compound; method; remark; electron barrier [eV]; hole barrier [eV]
Mg3La deposited on Si(111); r2SCAN with HSE06 band edges; this method failed its lab check; 0.26; 0.86